{"formula": "Cu2CdSnTe3S", "sg": "Cm", "case": "missing tin atom, in the growth limit that most favours this defect", "xc": "r2SCAN+rVV10 with HSE06 band edges", "ΔE_f(q = +2) with the Fermi energy at the VBM [eV]": 1.77, "ΔE_f(q = -3) with the Fermi energy at the VBM [eV]": 3.99}
{"formula": "YGG (Y3Ga5O12)", "case": "nitrogen atom occupying an oxygen lattice site, in the growth limit that most favours this defect", "xc": "r2SCAN with HSE06 band edges", "remark": "further charges may be stable", "ΔE_f(q = +3) with the Fermi energy at the VBM [eV]": -1.81, "ΔE_f(q = +2) with the Fermi energy at the VBM [eV]": -0.72, "ΔE_f(q = +1) with the Fermi energy at the VBM [eV]": 0.99, "ΔE_f(q = 0) with the Fermi energy at the VBM [eV]": 2.69, "ΔE_f(q = -1) with the Fermi energy at the VBM [eV]": 5.24}